{"formula": "Na2AuP", "sg": "Cmcm", "xc": "PBEsol, harmonic", "top of the phonon spectrum by PBEsol [cm⁻¹]": 346, "most imaginary phonon (negative, or 0 if there is none) by PBEsol [cm⁻¹]": 0, "frequency of the lowest optical phonon at the zone's centre by PBEsol (negative if imaginary) [cm⁻¹]": 54, "mean frequency of Na's vibrations by PBEsol [cm⁻¹]": 141, "root-mean-square displacement of Na along one axis at 298 K by PBEsol [Å]": 0.163}
{"formula": "B2 RuAl", "sg": "Pm-3m, no. 221", "case": "+0.8% equibiaxial strain in (001)", "xc": "optB88-vdW", "resistivity times mean free path, ρλ (in the basal plane) [10⁻¹⁶ Ω m²]": 5.725, "resistivity times mean free path, ρλ (along c) [10⁻¹⁶ Ω m²]": 5.476, "mean in-plane stress, positive in tension [GPa]": 2.453}